Calculated properties

* Na₆MnF₁₂ [P1̄]: r2SCAN+U spacing of the two lowest conduction bands in the spin channel of the CBM 0.26 eV, effective hole mass for density of states calculations 18 m_0, effective density of states in the valence band at 300 K 1.8e+21 cm⁻³